{"formula": "NbTaAgLiO6", "sg": "R3, no. 146", "xc": "GGA-PBEsol", "unit cell volume (hexagonal axes, 30 atoms) [Å³]": 342.0, "volume per atom [Å³]": 11.40}
{"formula": "InN", "sg": "P-6m2, no. 187", "xc": "SevenNet-l3i5 (machine-learned potential)", "unit-cell volume [Å³]": 27.41, "number of atoms in the cell": 2, "volume per atom [Å³]": 13.70}
{"formula": "PdFe2Na3O6", "sg": "C2/m, no. 12", "xc": "r²SCAN+U", "unit-cell volume (Z = 2) [Å³]": 261.1}
{"formula": "CuNa5O2Te", "sg": "P4/mmm, no. 123", "xc": "GGA-PBEsol", "unit-cell volume [Å³]": 184.1, "number of formula units Z": 1}
{"formula": "MnFeB2", "sg": "Amm2", "xc": "r²SCAN", "unit-cell volume [Å³]": 66.40, "number of formula units Z": 2}
{"formula": "Hf2Ti2CN3", "sg": "P3m1", "xc": "HISS", "volume of the conventional unit cell (8 atoms) [Å³]": 84.83, "volume per atom [Å³]": 10.60}
{"formula": "VO2", "sg": "Pna21", "xc": "r²SCAN+U", "volume of the conventional unit cell (12 atoms) [Å³]": 131.6, "volume per atom [Å³]": 10.97}
{"formula": "NaC2O2", "sg": "C2/m, no. 12", "xc": "GGA-PBEsol", "conventional cell volume [Å³]": 256.8, "number of atoms in the cell": 20}
{"formula": "MgScInAl", "sg": "Pmmm", "xc": "HSE12s", "unit cell volume [Å³]": 81.26, "number of atoms in the cell": 4}
{"formula": "CsVMo2O8", "sg": "P-3m1", "xc": "r²SCAN", "volume of the unit cell [Å³]": 225.6, "number of atoms in the cell": 12}
{"formula": "AuCaSi", "sg": "P-6m2, no. 187", "xc": "GGA-PBEsol", "remark": "doubtful: it relaxed to a cell whose proportions differ from the given one's by over 8%", "unit cell volume (3 atoms) [Å³]": 60.96, "volume per atom [Å³]": 20.32}
{"formula": "MnCo5Pt4", "sg": "Cmcm", "xc": "r²SCAN", "cell volume V (40 atoms) [Å³]": 526.0}
{"formula": "ZnCdSe2", "sg": "R3m, no. 160", "xc": "AM05", "conventional cell volume (hexagonal axes, 12 atoms) [Å³]": 310.5, "volume per atom [Å³]": 25.87}
{"formula": "K2S2O7", "sg": "C2/m, no. 12", "xc": "r²SCAN", "volume of the conventional unit cell [Å³]": 367.8, "number of formula units Z": 2}
{"formula": "AlHf2C", "sg": "R3m, no. 160", "xc": "HSE03", "cell volume V (hexagonal axes) [Å³]": 199.8, "number of atoms in the cell": 12}
{"formula": "MnMgO3", "sg": "I4/mcm, no. 140", "xc": "GGA-PBEsol", "unit cell volume (Z = 4) [Å³]": 187.4}
{"formula": "Fe2LiCl5", "sg": "I41/amd, no. 141", "xc": "r²SCAN+U+rVV10", "unit cell volume (Z = 4) [Å³]": 773.1, "volume per atom [Å³]": 24.16}
{"formula": "AlGa3Sb4", "sg": "P-43m", "xc": "revPBE", "unit cell volume [Å³]": 250.2, "number of atoms in the cell": 8, "volume per atom [Å³]": 31.27}
{"formula": "Ir2Rh", "sg": "Immm, no. 71", "xc": "r²SCAN", "unit cell volume (6 atoms) [Å³]": 84.12, "volume per atom [Å³]": 14.02}
{"formula": "CaSiAs2S6", "sg": "Cm, no. 8", "xc": "r²SCAN", "unit cell volume [Å³]": 543.2, "number of atoms in the cell": 20, "volume per atom [Å³]": 27.16}
{"formula": "Ta4MgH6", "sg": "R-3m, no. 166", "xc": "r²SCAN", "unit-cell volume (hexagonal axes, Z = 3) [Å³]": 327.4}
{"formula": "Zn2SrO3", "sg": "Immm, no. 71", "xc": "PBE0", "unit cell volume (Z = 2) [Å³]": 148.2}
{"formula": "Mo3TlS3", "sg": "P63/m, no. 176", "xc": "r²SCAN+rVV10", "unit-cell volume [Å³]": 287.4, "number of atoms in the cell": 14}
{"formula": "chalcopyrite CdSiAs2", "xc": "r²SCAN+rVV10", "unit cell volume (Z = 4) [Å³]": 378.7, "volume per atom [Å³]": 23.67}
{"formula": "alpha-PbCsBr3", "xc": "GGA-PBEsol", "unit-cell volume (Z = 1) [Å³]": 201.5}
{"formula": "CrNb2Zr2C5", "sg": "R-3m, no. 166", "xc": "GGA-PBE", "remark": "doubtful", "unit cell volume (hexagonal axes, Z = 3) [Å³]": 340.5, "volume per atom [Å³]": 11.35}
{"formula": "AlPt3", "sg": "Pm-3m, no. 221", "xc": "r²SCAN", "unit cell volume [Å³]": 58.91, "number of atoms in the cell": 4}
{"formula": "Zn2Cu3Si", "sg": "P63/mmc, no. 194", "xc": "r²SCAN", "unit cell volume [Å³]": 153.6, "number of atoms in the cell": 12}
{"formula": "Hf3C2N", "sg": "I4/mmm", "xc": "MS-PBEl", "cell volume [Å³]": 145.4, "number of formula units Z": 2}
{"formula": "MnAl", "sg": "Pm-3m", "xc": "DFT-LDA", "volume of the unit cell (Z = 1) [Å³]": 23.90, "volume per atom [Å³]": 11.95}
{"formula": "Sn5Ge4C3", "sg": "P3m1", "xc": "SCAN+rVV10", "conventional cell volume (12 atoms) [Å³]": 237.1}
{"formula": "GeSiON2", "sg": "Cm", "xc": "r²SCAN", "volume of the unit cell (Z = 4) [Å³]": 254.4}